Simulation summary

When Ti6Rh2Al in C2/m is calculated with r²SCAN, the energy above hull is 86 meV/atom, the cohesive energy is 5.21 eV/atom, the states at Fermi level is 0.96 per eV per atom, the unenhanced Sommerfeld coefficient is 20.34 mJ/(mol K²) and the density is 6.11 g/cm³.
We ran r²SCAN on Hf2Ni2Zn3 in C2/m and found that its energy above hull is 0.0 meV/atom, its cohesive energy is 4.17 eV/atom, its states at Fermi level is 0.52 per eV per atom, its unenhanced Sommerfeld coefficient is 8.54 mJ/(mol K²), its density is 10.69 g/cm³ and its formation energy with spin-orbit coupling is -0.397 eV/atom.
When Ni3Pd3Pt in R-3 is calculated with r²SCAN, the energy above hull is 36 meV/atom, the cohesive energy is 4.58 eV/atom, the states at Fermi level is 0.94 per eV per atom, the unenhanced Sommerfeld coefficient is 15.47 mJ/(mol K²), the density is 12.29 g/cm³ and the formation energy with spin-orbit coupling is -0.018 eV/atom.
We ran r²SCAN on PtAg6Au in P4/mmm and found that its energy above hull is 7 meV/atom, its cohesive energy is 3.34 eV/atom, its states at Fermi level is 0.22 per eV per atom, its unenhanced Sommerfeld coefficient is 4.08 mJ/(mol K²), its density is 12.73 g/cm³ and its formation energy with spin-orbit coupling is -0.036 eV/atom.
When Sc2NiPt in Fm-3m is calculated with r²SCAN, the energy above hull is 0.0 meV/atom, the cohesive energy is 5.50 eV/atom, the states at Fermi level is 0.61 per eV per atom, the unenhanced Sommerfeld coefficient is 5.80 mJ/(mol K²), the density is 8.53 g/cm³ and the formation energy with spin-orbit coupling is -0.899 eV/atom.
We ran r²SCAN on La9ScMg2 in P4/mmm and found that its energy above hull is 46 meV/atom, its cohesive energy is 3.58 eV/atom, its states at Fermi level is 1.20 per eV per atom, its unenhanced Sommerfeld coefficient is 33.8 mJ/(mol K²) and its density is 5.49 g/cm³.
We ran r²SCAN on CaCrFeC2 in I-4m2 and found that its energy above hull is 130 meV/atom, its cohesive energy is 5.10 eV/atom, its states at Fermi level is 0.40 per eV per atom, its unenhanced Sommerfeld coefficient is 4.65 mJ/(mol K²) and its density is 4.57 g/cm³.
When BaSr7MnFe7O24 in R3m is calculated with r2SCAN+U, the energy above hull is 16 meV/atom, the states at Fermi level is 0.14 per eV per atom, the unenhanced Sommerfeld coefficient is 13.2 mJ/(mol K²) and the density is 5.70 g/cm³.